First-principles data

Compound; measured; Method; Remark; Result
Hf3Al3C5(0001) on a CuInO2(11-20) substrate; -; r²SCAN+rVV10; this method failed a lab check: work of separation; work of separation 2.95 J m⁻²
WP2(021) on a CuMnAs(100) substrate; -; r²SCAN+rVV10; -; "work of separation 1.68 J m⁻²; smallest cross-interface atomic separation 2.27 Å; work function difference (film minus the substrate) 0.84 eV"
ZrO2(001) (baddeleyite structure) with a Fe(110) overlayer; Fe on ZrO2: work of adhesion 1.37 J/m² (liquid metal, in Ar + H2, sessile drop contact angle); r²SCAN+rVV10; this method failed a lab check: a work of adhesion's change between two substrates; "work of separation 1.86 J m⁻²; min(W_sep, 2γ_metal) 1.86 J m⁻²; Young–Dupré contact angle 110 °"
Al(110) on a LaSn3(110) substrate; -; r²SCAN+rVV10; -; "work of separation 1.47 J m⁻²; smallest cross-interface atomic separation 2.77 Å; work function difference (film minus the substrate) 0.706 eV"
CoPt(101) on a PbTe(111) substrate; -; r²SCAN+rVV10; this method failed a lab check: work of separation; work of separation 1.29 J m⁻²
CsCl(110) on a NiPS3(001) substrate; -; r²SCAN+rVV10; -; "work of separation 0.254 J m⁻²; smallest cross-interface atomic separation 3.71 Å; interface dipole -0.225 eV"
AlAs(110) on a WSe2(0001) substrate; -; r²SCAN+rVV10; -; "work of separation 0.239 J m⁻²; smallest cross-interface atomic separation 3.47 Å; interface dipole 0.0148 eV"
AgGaSe2(101) on an AgInS2(101) substrate; -; r²SCAN+rVV10; -; "work of separation 1.09 J m⁻²; min. cross-interface atomic distance 2.53 Å; interface dipole -0.31 eV"
La2Si2O7(011) on a TiO2(112) [I4_1/amd] substrate; -; r²SCAN+rVV10; -; "work of separation 0.705 J m⁻²; smallest cross-interface atomic separation 2.08 Å; interface dipole -1.95 eV"
R3m BaTiO3(11-20) on Fm-3m PbTe(110); -; r²SCAN+rVV10; -; "work of separation 0.60 J m⁻²; smallest cross-interface atomic separation 2.39 Å; interface dipole -0.40 eV"
P4/mmm K2PtCl4(111) on I-42d MgSiAs2(110); -; r²SCAN+rVV10; -; "work of separation 0.25 J m⁻²; smallest cross-interface atomic separation 2.49 Å; interface dipole -1.00 eV"
AgMg(110) on Ti-ended Ti5Si3(10−11) (Mn5Si3 structure); -; r²SCAN+rVV10; -; "work of separation 2.32 J m⁻²; min(W_sep, 2γ_metal) 2.18 J m⁻²; Young–Dupré contact angle 0 °; interface distance d_int 1.87 Å"
Ni2Si(001) on a TaSb2(20-1) substrate; -; r²SCAN+rVV10; -; "work of separation 2.29 J m⁻²; smallest cross-interface atomic separation 2.43 Å; work function difference (film minus the substrate) -0.30 eV"
Sn(100) on a Ti3B4(001) substrate, lattice match 2; -; r²SCAN+rVV10; -; "work of separation 3.00 J m⁻²; smallest cross-interface atomic separation 2.78 Å; work function difference (film minus the substrate) 0.370 eV"
V-terminated VB2(0001) (aluminium diboride structure) with an Os(0001) overlayer; -; r²SCAN+rVV10; -; "work of separation 6.23 J m⁻²; min(W_sep, 2γ_metal) 6.23 J m⁻²; interface distance d_int 2.20 Å"
PdSe2(001) on a Ge(100) substrate; -; r²SCAN+rVV10; -; "work of separation 0.712 J m⁻²; smallest cross-interface atomic separation 2.59 Å"